First-principles data

PBEsol against the same mixture run on ScNi4Be8 (I4/mmm), compare: mixture finished: ΔE vs. competing-phase mixture (PBEsol) = 38 meV/atom
PBEsol against the same mixture relaxed again run on Hf4TiC5 (R-3m), compare: mixture finished: ΔE vs. competing-phase mixture (PBEsol) = 28 meV/atom